Computed values

| compound | functional | remark | result |
|---|---|---|---|
| F-43m ZnTe(110) on I-42d CuAlTe2(110), fit 2 | HSE06 | this method missed its lab check | E_v(ZnTe) - E_v(CuAlTe2) -0.20 eV; E_c(ZnTe) - E_c(CuAlTe2) -0.27 eV |
| P-4m2 InGaP2(112) [zincblende (110)] on P-4m2 Ga2AsP(112) [zincblende (110)], fit 2 | r2SCAN+rVV10 with dielectric-dependent hybrid r2SCAN band edges | not checked against measurements | E_v(InGaP2) - E_v(Ga2AsP) -0.17 eV; E_c(InGaP2) - E_c(Ga2AsP) -0.11 eV |
| cubic SrTe(100)/cubic ZrO2(110) heterostructure | r2SCAN+rVV10 with HSE06 band edges | - | E_v(SrTe) - E_v(ZrO2) 2.73 eV; E_c(SrTe) - E_c(ZrO2) -0.0667 eV |
| rhombohedral ZnTiO3(10-14)/monoclinic Cu2GeS3(010) heterostructure | r2SCAN+rVV10 with HSE06 band edges | - | E_v(ZnTiO3) - E_v(Cu2GeS3) -3.26 eV; E_c(ZnTiO3) - E_c(Cu2GeS3) 0.27 eV |
| Pnma CaTiO3(001) on P21/c SrNb2O6(010) | r2SCAN+rVV10 with HSE06 band edges | - | E_v(CaTiO3) - E_v(SrNb2O6) 0.191 eV; E_c(CaTiO3) - E_c(SrNb2O6) -0.392 eV |
| cubic BaO(100)/tetragonal TeO2(100) heterostructure | r2SCAN+rVV10 with HSE06 band edges | - | E_v(BaO) - E_v(TeO2) 0.877 eV; E_c(BaO) - E_c(TeO2) -0.0219 eV |
| spinel MgSc2S4(100)/cubic CaO(100) heterostructure | r2SCAN+rVV10 with HSE06 band edges | - | E_v(MgSc2S4) - E_v(CaO) 0.07 eV; E_c(MgSc2S4) - E_c(CaO) -2.63 eV |
| rock-salt MgO(100)/tetragonal BaTe3(001) heterostructure | r2SCAN+rVV10 with HSE06 band edges | - | E_v(MgO) - E_v(BaTe3) -0.52 eV; E_c(MgO) - E_c(BaTe3) 4.79 eV |
| rhombohedral Ga2O3(10-11)/cubic SrS(100) heterostructure | r2SCAN+rVV10 with HSE06 band edges | - | E_v(Ga2O3) - E_v(SrS) -1.88 eV; E_c(Ga2O3) - E_c(SrS) -0.66 eV |
| α-SnWO4(110)/monoclinic BiVO4(110) heterostructure | r2SCAN+rVV10 with HSE06 band edges | - | E_v(SnWO4) - E_v(BiVO4) 1.21 eV; E_c(SnWO4) - E_c(BiVO4) -0.154 eV |
| tetragonal NiSi3P4(102)/rhombohedral ZnPdF6(01-12) heterostructure | r2SCAN+rVV10 with HSE06 band edges | - | E_v(NiSi3P4) - E_v(ZnPdF6) 3.06 eV; E_c(NiSi3P4) - E_c(ZnPdF6) 0.07 eV |
| I4/mmm Ba2ZnN2(101) on C2/m BiSe2(10-1) | r2SCAN+rVV10 with HSE06 band edges | - | E_v(Ba2ZnN2) - E_v(BiSe2) 0.752 eV; E_c(Ba2ZnN2) - E_c(BiSe2) 0.991 eV |
| tetragonal Ba2PbO4(001)/SiC(100) (F-43m) heterostructure | r2SCAN+rVV10 with HSE06 band edges | - | E_v(Ba2PbO4) - E_v(SiC) -1.26 eV; E_c(Ba2PbO4) - E_c(SiC) -1.08 eV |
| cubic SrTe(100)/cubic BaZrO3(100) heterostructure | r2SCAN+rVV10 with HSE06 band edges | - | E_v(SrTe) - E_v(BaZrO3) 2.84 eV; E_c(SrTe) - E_c(BaZrO3) 0.355 eV |
| cubic CuBr(110)/tetragonal ZnGeAs2(110) heterostructure | r2SCAN+rVV10 with HSE06 band edges | this method missed its lab check | E_v(CuBr) - E_v(ZnGeAs2) -0.60 eV; E_c(CuBr) - E_c(ZnGeAs2) 0.57 eV |
| Immm Rb2PtS2(011) on P63/mmc MoTe2(0001) | r2SCAN+rVV10 with HSE06 band edges | - | E_v(Rb2PtS2) - E_v(MoTe2) 0.411 eV; E_c(Rb2PtS2) - E_c(MoTe2) 1.61 eV |
| cubic GaP(110)/tetragonal AgAuF4(110) heterostructure | r2SCAN+rVV10 with HSE06 band edges | - | E_v(GaP) - E_v(AgAuF4) 0.02 eV; E_c(GaP) - E_c(AgAuF4) -0.07 eV |
| orthorhombic Na2PtO2(001)/orthorhombic LaCrO3(100) heterostructure | r2SCAN+rVV10 with HSE06 band edges | - | E_v(Na2PtO2) - E_v(LaCrO3) 0.624 eV; E_c(Na2PtO2) - E_c(LaCrO3) -0.595 eV |
| orthorhombic AlInN2(010) [wurtzite (10-10)]/trigonal MgI2(0001) heterostructure | r2SCAN+rVV10 with HSE06 band edges | - | E_v(AlInN2) - E_v(MgI2) 1.15 eV; E_c(AlInN2) - E_c(MgI2) -0.471 eV |
| cubic AlP(110)/tetragonal CuGaSe2(110) heterostructure | r2SCAN+rVV10 with HSE06 band edges | - | E_v(AlP) - E_v(CuGaSe2) -0.74 eV; E_c(AlP) - E_c(CuGaSe2) 0.16 eV |
| Fm-3m Li2S(111) on F-43m BN(110) | r2SCAN+rVV10 with HSE06 band edges | - | E_v(Li2S) - E_v(BN) 1.98 eV; E_c(Li2S) - E_c(BN) 0.52 eV |
| chalcopyrite ZnSnSb2(100)/cubic GaSb(100) heterostructure, coincidence cell 2 | HSE06 | not checked against measurements | E_v(ZnSnSb2) - E_v(GaSb) 0.10 eV; E_c(ZnSnSb2) - E_c(GaSb) -0.19 eV |
| loellingite FeAs2(010)/cubic Si(110) heterostructure, coincidence cell 2 | r2SCAN+rVV10 with HSE06 band edges | - | E_v(FeAs2) - E_v(Si) -0.636 eV; E_c(FeAs2) - E_c(Si) -0.428 eV |
| Fm-3m LiBr(100) on I4/mcm Ba3TiS5(001) | r2SCAN+rVV10 with HSE06 band edges | - | E_v(LiBr) - E_v(Ba3TiS5) -3.05 eV; E_c(LiBr) - E_c(Ba3TiS5) 0.88 eV |
| tetragonal ZnSnP2(110)/cubic Si(110) heterostructure | HSE06 | not checked against measurements | E_v(ZnSnP2) - E_v(Si) -0.24 eV; E_c(ZnSnP2) - E_c(Si) 0.35 eV |
| cubic LiCl(100)/cubic Ge(100) heterostructure | r2SCAN+rVV10 with HSE06 band edges | - | E_v(LiCl) - E_v(Ge) -3.58 eV; E_c(LiCl) - E_c(Ge) 3.64 eV |
| rhombohedral InGaZnO4(11-20)/orthorhombic InS(010) heterostructure | r2SCAN+rVV10 with HSE06 band edges | - | E_v(InGaZnO4) - E_v(InS) -2.34 eV; E_c(InGaZnO4) - E_c(InS) -1.24 eV |
| hexagonal CuI(11-20)/zinc-blende AlSb(110) heterostructure | r2SCAN+rVV10 with HSE06 band edges | - | E_v(CuI) - E_v(AlSb) -0.69 eV; E_c(CuI) - E_c(AlSb) 0.35 eV |
| tetragonal InGaAs2(112) [zincblende (110)]/tetragonal CdSnP2(110) heterostructure, coincidence cell 2 | r2SCAN+rVV10 | not checked against measurements | E_v(InGaAs2) - E_v(CdSnP2) 0.37 eV; E_c(InGaAs2) - E_c(CdSnP2) -0.23 eV |
| Fm-3m Na2S(111) on P63/mmc BaAgP(0001) | r2SCAN+rVV10 with HSE06 band edges | - | E_v(Na2S) - E_v(BaAgP) -2.99 eV; E_c(Na2S) - E_c(BaAgP) -0.14 eV |
| trigonal MgAl2C2(0001)/trigonal La2O3(0001) heterostructure | r2SCAN+rVV10 with HSE06 band edges | - | E_v(MgAl2C2) - E_v(La2O3) 2.77 eV; E_c(MgAl2C2) - E_c(La2O3) 0.02 eV |
| F-43m VFeSb(110) on P21/c HfO2(10-1) | r2SCAN+rVV10 with HSE06 band edges | - | E_v(VFeSb) - E_v(HfO2) 3.06 eV; E_c(VFeSb) - E_c(HfO2) -1.16 eV |